First-principles data

* Li3IrO4 in C2/m: r2SCAN shifted to the HSE06 gap computed absorption onset energy minus bandgap 0.04 eV, direct optical absorption onset E_onset at 10 μm⁻¹ 2.43 eV, α_direct at λ = 589 nm 0.00 per μm, maximum theoretical PV efficiency for a 0.5-micrometer-thick absorber (direct absorption only) 16.5 %
* orthorhombic Tl5PS4F2 in Amm2, #38: r2SCAN+rVV10 shifted to the HSE06 gap computed absorption onset energy minus bandgap 0.29 eV, direct optical absorption onset E_onset at 10 μm⁻¹ 2.86 eV, α_direct at λ = 589 nm 0.00 per μm, maximum theoretical PV efficiency for a 0.5-micrometer-thick absorber (direct absorption only) 11.0 %
* monoclinic LiCrGeTe3 in P21/m, #11: r2SCAN+rVV10 shifted to the HSE06 gap computed absorption onset energy minus bandgap 0.41 eV, direct optical absorption onset E_onset at 10 μm⁻¹ 1.44 eV, α_direct at λ = 589 nm 38 per μm, maximum theoretical PV efficiency for a 0.5-micrometer-thick absorber (direct absorption only) 18.4 %
* Ni3O4 in Cmmm: r2SCAN+U shifted to the HSE06 gap computed absorption onset energy minus bandgap 0.40 eV, direct optical absorption onset E_onset at 10 μm⁻¹ 2.86 eV, α_direct at λ = 589 nm 0.00 per μm, maximum theoretical PV efficiency for a 0.5-micrometer-thick absorber (direct absorption only) 9.1 %
* monoclinic K2ReI2Br4 in C2/m, #12: r2SCAN+rVV10 shifted to the HSE06 gap computed absorption onset energy minus bandgap 0.15 eV, direct optical absorption onset E_onset at 10 μm⁻¹ 2.84 eV, α_direct at λ = 589 nm 0.00 per μm, maximum theoretical PV efficiency for a 0.5-micrometer-thick absorber (direct absorption only) 7.1 %
* BiCdNpO6 in P-31c: r2SCAN shifted to the HSE06 gap computed absorption onset energy minus bandgap 0.83 eV, direct optical absorption onset E_onset at 10 μm⁻¹ 2.98 eV, α_direct at λ = 589 nm 0.35 per μm, maximum theoretical PV efficiency for a 0.5-micrometer-thick absorber (direct absorption only) 8.4 %
* triclinic C36H29N3O8 in P1, #1: r2SCAN+rVV10 shifted to the HSE06 gap computed absorption onset energy minus bandgap 0.21 eV, direct optical absorption onset E_onset at 10 μm⁻¹ 3.06 eV, α_direct at λ = 589 nm 0.00 per μm, maximum theoretical PV efficiency for a 0.5-micrometer-thick absorber (direct absorption only) 12.4 %
* CdPb2O2At2 in C2/m: r2SCAN shifted to the HSE06 gap + spin-orbit coupling computed absorption onset energy minus bandgap 0.18 eV, direct optical absorption onset E_onset at 10 μm⁻¹ 2.53 eV, α_direct at λ = 589 nm 1.9 per μm, maximum theoretical PV efficiency for a 0.5-micrometer-thick absorber (direct absorption only) 20.4 %
* KBiSnI6 in P312: r2SCAN+rVV10 shifted to the HSE06 gap computed absorption onset energy minus bandgap 0.11 eV, direct optical absorption onset E_onset at 10 μm⁻¹ 3.55 eV, α_direct at λ = 589 nm 0.00 per μm, maximum theoretical PV efficiency for a 0.5-micrometer-thick absorber (direct absorption only) 7.7 %
* NaU2O2Br6 in Immm: r2SCAN+rVV10 shifted to the HSE06 gap computed absorption onset energy minus bandgap 0.00 eV, direct optical absorption onset E_onset at 10 μm⁻¹ 1.42 eV
* orthorhombic EuUO3 in Pnma, #62: r2SCAN+U shifted to the HSE06 gap computed absorption onset energy minus bandgap 0.03 eV, direct optical absorption onset E_onset at 10 μm⁻¹ 2.31 eV, α_direct at λ = 589 nm 0.42 per μm, maximum theoretical PV efficiency for a 0.5-micrometer-thick absorber (direct absorption only) 20.0 %
* trigonal KLiRuCl6 in P-31c, #163: r2SCAN+rVV10 shifted to the HSE06 gap computed absorption onset energy minus bandgap 0.01 eV, direct optical absorption onset E_onset at 10 μm⁻¹ 1.84 eV, α_direct at λ = 589 nm 3.8 per μm, maximum theoretical PV efficiency for a 0.5-micrometer-thick absorber (direct absorption only) 13.1 %
* SiAs in R-3m: r2SCAN+rVV10 shifted to the HSE06 gap computed absorption onset energy minus bandgap 1.38 eV, direct optical absorption onset E_onset at 10 μm⁻¹ 2.73 eV, α_direct at λ = 589 nm 0.00 per μm, maximum theoretical PV efficiency for a 0.5-micrometer-thick absorber (direct absorption only) 5.2 %
* orthorhombic HgZnTe2 in Pna21, #33: r2SCAN+rVV10 shifted to the HSE06 gap computed absorption onset energy minus bandgap 0.07 eV, direct optical absorption onset E_onset at 10 μm⁻¹ 2.52 eV, α_direct at λ = 589 nm 6.6 per μm, maximum theoretical PV efficiency for a 0.5-micrometer-thick absorber (direct absorption only) 30.3 %
* triclinic Fe4Te3Se in P1, #1: r2SCAN+rVV10 shifted to the HSE06 gap computed absorption onset energy minus bandgap 0.00 eV, direct optical absorption onset E_onset at 10 μm⁻¹ 1.71 eV, α_direct at λ = 589 nm 22 per μm, maximum theoretical PV efficiency for a 0.5-micrometer-thick absorber (direct absorption only) 32.0 %
* monoclinic Ga2Te2ICl in Cm, #8: r2SCAN+rVV10 shifted to the HSE06 gap computed absorption onset energy minus bandgap 0.53 eV, direct optical absorption onset E_onset at 10 μm⁻¹ 3.26 eV, α_direct at λ = 589 nm 0.97 per μm, maximum theoretical PV efficiency for a 0.5-micrometer-thick absorber (direct absorption only) 14.5 %
* tetragonal LiBa2AgO4 in P4/mmm, #123: r2SCAN shifted to the HSE06 gap computed absorption onset energy minus bandgap 0.64 eV, direct optical absorption onset E_onset at 10 μm⁻¹ 3.17 eV, α_direct at λ = 589 nm 0.00 per μm, maximum theoretical PV efficiency for a 0.5-micrometer-thick absorber (direct absorption only) 6.4 %
* orthorhombic LaCeTi2O6 in Pmn21, #31: r2SCAN+U shifted to the HSE06 gap computed absorption onset energy minus bandgap 0.47 eV, direct optical absorption onset E_onset at 10 μm⁻¹ 2.25 eV, maximum theoretical PV efficiency for a 0.5-micrometer-thick absorber (direct absorption only) 16.3 %
* monoclinic Tl3Tb2SbSe6 in C2/m, #12: r2SCAN+rVV10 shifted to the HSE06 gap (remark: 4f levels left out) computed absorption onset energy minus bandgap 0.77 eV, direct optical absorption onset E_onset at 10 μm⁻¹ 2.12 eV, α_direct at λ = 589 nm 9.5 per μm, maximum theoretical PV efficiency for a 0.5-micrometer-thick absorber (direct absorption only) 13.3 %
* monoclinic K2PbPuTe4 in P2/m, #10: r2SCAN+rVV10 shifted to the HSE06 gap computed absorption onset energy minus bandgap 0.20 eV, direct optical absorption onset E_onset at 10 μm⁻¹ 2.37 eV, α_direct at λ = 589 nm 7.5 per μm, maximum theoretical PV efficiency for a 0.5-micrometer-thick absorber (direct absorption only) 0.2 %
* CsRbCuAs in Ama2: r2SCAN+rVV10 shifted to the HSE06 gap computed absorption onset energy minus bandgap 0.18 eV, direct optical absorption onset E_onset at 10 μm⁻¹ 2.26 eV, α_direct at λ = 589 nm 3.2 per μm, maximum theoretical PV efficiency for a 0.5-micrometer-thick absorber (direct absorption only) 22.8 %
* rhombohedral TlSmTe2 in R-3m, #166: r2SCAN+rVV10 shifted to the HSE06 gap (remark: 4f levels left out) computed absorption onset energy minus bandgap 1.36 eV, direct optical absorption onset E_onset at 10 μm⁻¹ 2.82 eV, α_direct at λ = 589 nm 0.069 per μm, maximum theoretical PV efficiency for a 0.5-micrometer-thick absorber (direct absorption only) 5.3 %
* monoclinic C10H9Cl4N3Pt in P21/m, #11: r2SCAN+rVV10 shifted to the HSE06 gap computed absorption onset energy minus bandgap 0.86 eV, direct optical absorption onset E_onset at 10 μm⁻¹ 3.43 eV, α_direct at λ = 589 nm 0.00 per μm, maximum theoretical PV efficiency for a 0.5-micrometer-thick absorber (direct absorption only) 6.0 %
* Na6ZnSi2 in C2/m: r2SCAN shifted to the HSE06 gap computed absorption onset energy minus bandgap 0.66 eV, direct optical absorption onset E_onset at 10 μm⁻¹ 1.27 eV, α_direct at λ = 589 nm 59 per μm, maximum theoretical PV efficiency for a 0.5-micrometer-thick absorber (direct absorption only) 2.6 %